[r2SCAN+rVV10] orthorhombic La5Ge2P2 (No. 64): computed energy gap = 0.00 eV
[r2SCAN meta-GGA] monoclinic CaRhZn11 (No. 12): average volume per atom = 15.4 Å^3/atom